Calculated properties

Task: estimate the DFT-LDA result for zinc peroxide (ZnO₂) [I4₁/amd, No. 141].
Answer: volume of the unit cell (12 atoms) 134.0 Å³ and volume per atom 11.17 Å³

Task: estimate the r2SCAN+rVV10 result for cubic germanium telluride.
Answer: volume of the unit cell 210.1 Å³ and number of formula units Z 4

Q: What does r2SCAN meta-GGA give for Ba₂SrV₂O₈ [R3̄m, No. 166]?
A: The volume of the unit cell (hexagonal axes, 39 atoms) is 601.0 Å³.

Q: What does GFN1-xTB (tight binding) give for wurtzite copper(I) chloride [P6₃mc, No. 186]?
A: The volume of the unit cell is 83.66 Å³ and the number of formula units Z is 2.

Task: estimate the r2SCAN+U result for MnVO4 [Cm].
Answer: volume of the unit cell 253.7 Å³ and number of atoms in the cell 24

Task: estimate the HSE06 hybrid DFT result for V2SbS [R3m].
Answer: volume of the unit cell (hexagonal axes) 189.6 Å³, number of formula units Z 3 and volume per atom 15.80 Å³

Q: What does PET-OMAD-S (machine-learned potential) give for Y₄Sn₂N [I4/mmm, No. 139]?
A: The volume of the unit cell is 339.6 Å³, the number of formula units Z is 2 and the volume per atom is 24.26 Å³.

Q: What does PET-OMat-S (machine-learned potential) give for Mn₇Al₂ [P3̄m1, No. 164]?
A: The volume of the unit cell (9 atoms) is 104.7 Å³.

Q: What does vdW-DF-cx give for chalcostibite copper antimony disulfide [Pnma, No. 62]?
A: The volume of the unit cell (Z = 4) is 324.6 Å³ and the volume per atom is 20.29 Å³.

Task: estimate the PBE0 result for α-quartz SiO2 [P3221].
Answer: volume of the unit cell 117.7 Å³ and number of atoms in the cell 9

Task: estimate the r2SCAN+U result for MgTiW(PO₄)₃ [Cc, No. 9].
Answer: volume of the unit cell 903.6 Å³, number of formula units Z 4 and volume per atom 12.55 Å³

Task: estimate the SevenNet-l3i5 (machine-learned potential) result for Li₄Zn₂SiGeS₈ [C2, No. 5].
Answer: volume of the unit cell 645.3 Å³, number of formula units Z 2 and volume per atom 20.17 Å³